Simulation summary

PBEsol gives K2SeSO5 (P1) a lowest optical phonon at the zone centre (negative if imaginary) of 54.48 cm⁻¹, a mean electronic relative permittivity of 2.593 and a long-wavelength refractive index (mean over directions) of 1.610.
PET-OMat-S (machine-learned potential) gives tetragonal FeNi₂Rh₅ (No. 139) a lowest optical phonon at the zone centre (negative if imaginary) of 122.2 cm⁻¹.
GFN1-xTB (tight binding) predicts that wurtzite InAs (P63mc) (-0.8% uniaxial strain along [0001]) has a lowest optical phonon at the zone centre (negative if imaginary) of 10.87 cm⁻¹.
r²SCAN gives orthorhombic NbO₄Tl (No. 30) a lowest optical phonon at the zone centre (negative if imaginary) of 88.37 cm⁻¹, a mean electronic relative permittivity of 5.766 and a long-wavelength refractive index (mean over directions) of 2.401.